First-principles data

* Rb₂Nb(IO₃)₆ (R3̄, rhombohedral): r²SCAN nearest neighbours (I–O) 1.80 Å, nearest neighbours (Nb–O) 2.03 Å, nearest neighbours (Rb–O) 3.00 Å